Zn0.75Cu0.25WO4 [P2/c], random alloy by DFT-r2SCAN -> regular solution parameter Ω 0.152 eV per shared site, theoretical density 7.90 g/cc, deviation from Vegard's law, (V − V_Vegard)/V_Vegard -0.4 %